First-principles data

Formula, Symmetry, Functional, Computed band gap [eV]
MgCdY6Al4 intermetallic, "P4/mmm, #123", HSE12, 0.0